* NbMoSi4 (space group Cmme): MACE-MPA-0 (machine-learned potential) unit cell volume 335.4 Å³, number of atoms in the cell 24, volume per atom 13.98 Å³
* Ga<sub>4</sub>AlAs<sub>5</sub> (gallium aluminum arsenide) (space group I-4): PBEsol unit cell volume (20 atoms) 460.4 Å³